Q: What does r2SCAN+rVV10 with HSE06 band edges give for Cd on the Zn site (CdZn) in ZnCdSe2 (R3m) (under the most favorable growth conditions for the defect)?
A: The formation energy with Fermi level at valence band top (charge 0) is -0.10 eV.

Q: What does r2SCAN give for AlNi6Hf (P4/mmm)?
A: The volume is 11.8 Å³/atom.

Q: What does r2SCAN give for Zn4Pd3MgSr2 (P-4m2)?
A: The states at the Fermi level per eV per atom of its element (Sr 4d) is 0.56, the states at the Fermi level per eV per atom of its element (Pd 4d) is 0.17 and the states at the Fermi level per eV per atom of its element (Zn 3d) is 0.007.

Task: estimate the r2SCAN result for the (100) surface of Mg2Ti3O8 (C2/m) (ending in Mg over 4 O).
Answer: outer atoms move out from slab middle (Mg) -0.69 Å